DFT results

With hybrid DFT (HSE06), we obtain for Tl$_2$SrTe$_2$ [R$\bar{3}$m, rhombohedral] (carriers: both) a m$_e$* (HSE06, lightest direction) of 0.31 m_0, a m$_e$* (HSE06, heaviest direction) of 0.44 m_0, an assured conduction-band density of states effective mass at the HSE06 level of 1.26 m_0, a HSE06 conduction-band complexity factor of 7, an assured N$_v$*K* for electrons (HSE06) of 7 and a minimum same-k energy spacing from the lowest conduction band to the next near the conduction band minimum in HSE06 of 0.46 eV.